{"compound": "amorphous TeO2", "system": "N on O's site", "method": "HSE", "remark": "this method missed its lab check; a learned potential made the glass", "standard deviation over sites of the vertical level above valence band (charge 0 to -1) [eV]": 0.18, "standard deviation over sites of the vertical level above valence band (charge -1 to 0) [eV]": 0.22}
{"compound": "amorphous O0.6667Zr0.3333", "system": "Ti in an interstitial position", "method": "HSE", "remark": "this method missed its lab check; a learned potential made the glass; only 3 of 6 sites gave a value", "standard deviation over sites of the vertical level above valence band (charge +3 to +2) [eV]": 0.13}
{"compound": "amorphous Al2O3", "system": "Mn on Al's site", "method": "HSE", "remark": "this method missed its lab check; a learned potential made the glass; only 3 of 6 sites gave a value", "standard deviation over sites of the vertical level above valence band (charge +2 to +1) [eV]": 0.07}